Formula  Symmetry  System  Theory  Energy of filled surface states above the top of the valence band [eV]  Isotropic part of the surface stress tensor (positive for tension) [N/m]
Sr2PO3N(001) surface  Pnma  outermost layer Sr, subsurface 2 O  r²SCAN  0.14  0.9